compound  space group  method  result
SeS  P1  r2SCAN+rVV10  electron effective mass at 2° from the normal to the ab plane 0.46 mₑ; conduction-band effective mass at 5° from [1−10] 0.74 mₑ; conduction-band effective mass at 4° from [110] 1.4 mₑ
triclinic Mg3Fe4Mo6O24  P-1, triclinic  r2SCAN+U  effective mass of electrons at an angle of 3° to the crystallographic b axis 4.6 mₑ; conduction-band effective mass at 7° from [10−1] 9.1 mₑ
trigonal NiSnCl6  P-31c, trigonal  r2SCAN+U+rVV10  effective mass of electrons in the (001) plane 2.2 mₑ; electron effective mass along c 1.6 mₑ
rhombohedral AgSbSeS  R3m, rhombohedral  r2SCAN+rVV10  effective mass of electrons in the (001) plane 1.1 mₑ; electron effective mass along c 3.8 mₑ
KNa2MgH5  Immm  r²SCAN  electron effective mass along c 0.45 mₑ; effective mass of electrons along the crystallographic a axis 0.52 mₑ; electron effective mass along b 0.85 mₑ
triclinic C16H12ClFO2S  P-1, triclinic  r2SCAN+rVV10  effective mass of electrons at an angle of 5° to the crystallographic a axis 3.9 mₑ; effective mass of electrons at an angle of 11° to the crystallographic b axis 14 mₑ; electron effective mass at 4° from the normal to the ab plane 50 mₑ
C10H10N4O2S2  P-1  r2SCAN+rVV10  conduction-band effective mass at 19° from [111] 4.0 mₑ; conduction-band effective mass at 14° from [1−10] 6.7 mₑ; conduction-band effective mass at 14° from [11−1] 16 mₑ
monoclinic Ba2PuTaO6  C2/m, monoclinic  r²SCAN  electron effective mass along b 2.9 mₑ; electron effective mass in a direction tilted 13 degrees from the c axis 3.0 mₑ; CB effective mass me* at 13° from the a* direction 9.3 mₑ
monoclinic RaWN3  C2/m, monoclinic  r²SCAN  electron effective mass along b 1.1 mₑ; effective mass of electrons at an angle of 8° to the crystallographic a axis 9.0 mₑ; electron effective mass at 8° from the normal to the ab plane 40 mₑ
monoclinic Sr4LaO(BO3)3  Cm, monoclinic  r²SCAN  electron effective mass in a direction tilted 5 degrees from the c axis 0.47 mₑ; electron effective mass along b 0.65 mₑ; CB effective mass me* at 5° from the a* direction 0.80 mₑ
rhombohedral YCu3Te3  R-3, rhombohedral  r²SCAN  effective mass of electrons in the (001) plane 0.64 mₑ; electron effective mass along c 0.98 mₑ
monoclinic EuLu2F8  C2/m, monoclinic  r²SCAN  effective electron mass along c* 0.56 mₑ; effective mass of electrons along the crystallographic a axis 0.61 mₑ; electron effective mass along b 0.62 mₑ
triclinic C13H9ClO2  P-1, triclinic  r2SCAN+rVV10  effective electron mass at 7° to the b* axis 4.3 mₑ; CB effective mass me* at 3° from the a* direction 8.0 mₑ; electron effective mass in a direction tilted 5 degrees from the c axis 18 mₑ
orthorhombic RbVSe2  Fddd, orthorhombic  r2SCAN+rVV10  electron effective mass along b 3.5 mₑ; effective mass of electrons along the crystallographic a axis 8.7 mₑ; electron effective mass along c 41 mₑ
rhombohedral HfP2S6  R3, rhombohedral  r2SCAN+rVV10  effective mass of electrons in the (001) plane 1.3 mₑ; electron effective mass along c 4.3 mₑ
SbF4  P21/c  r2SCAN+rVV10  electron effective mass at 8° from the normal to the ab plane 0.61 mₑ; effective mass of electrons at an angle of 8° to the crystallographic a axis 2.0 mₑ; electron effective mass along b 2.4 mₑ